Calculated properties

Task: estimate the r2SCAN meta-GGA result for Ba2Zn2B6O13 (P-1) (remark: without LO-TO splitting).
Answer: highest-frequency Γ mode without LO–TO splitting 1445 cm-1